Simulation summary

According to r²SCAN + spin-orbit coupling, ordered Hg₀.₅Zn₀.₅Te (P4̄m2) (remark: The undoped crystal's own electrons and holes change the coefficient by 10 μV/K or more up to 10¹⁸ per cm³ at 600 K and up to 10¹⁹ at 900 K, and the second set's often at heavier doping and lower temperature too. Those values, of which some even have their sign reversed, hang on the gap, and on giving electrons and holes the same relaxation time. r2SCAN usually makes a gap too narrow. HSE06 gives these bands a gap of 0.67 eV) has an intrinsic a-axis thermopower at 300 K of -383 uV/K, an intrinsic a-axis thermopower at 600 K of -218 uV/K, an intrinsic a-axis thermopower at 900 K of -153 uV/K, an intrinsic c-axis thermopower at 300 K of -415 uV/K, an intrinsic c-axis thermopower at 600 K of -208 uV/K and an intrinsic c-axis thermopower at 900 K of -142 uV/K.